P₂PuTh (space group R3̄m, #166) by r2SCAN meta-GGA => modulus of the Pu atomic spin moment with SO coupling 4.61 μ_B
Ni15IrGe4 (space group P4/mmm) by r2SCAN meta-GGA => modulus of the Ir atomic spin moment with SO coupling 0.78 μ_B, total spin moment (SOC included) 4.57 μB per formula unit
FeO₆PtSr₂ (space group C2/m, #12) by r2SCAN+U => modulus of the Fe atomic spin moment with SO coupling 3.90 μ_B, modulus of the Pt atomic spin moment with SO coupling 0.03 μ_B, modulus of the O atomic spin moment with SO coupling 0.07 μ_B, total spin moment (SOC included) 0.09 μB per formula unit
LiNpBr5 (space group C2/c) by r2SCAN+U => modulus of the Np atomic spin moment with SO coupling 2.84 μ_B
Sr2PtSbO6 (space group C2/m) by r2SCAN meta-GGA => modulus of the Pt atomic spin moment with SO coupling 0.34 μ_B
Cl₆Tl₄V (space group P4/mnc, #128) by r2SCAN+U+rVV10 => modulus of the V atomic spin moment with SO coupling 2.48 μ_B
Br₆CrTlY (space group C2, #5) by r2SCAN+U+rVV10 => modulus of the Cr atomic spin moment with SO coupling 3.58 μ_B, total spin moment (SOC included) 4.00 μB per formula unit
Au₃Pd₁₂Rh (space group P4/mmm, #123) by r2SCAN meta-GGA => modulus of the Rh atomic spin moment with SO coupling 1.37 μ_B, total spin moment (SOC included) 4.67 μB per formula unit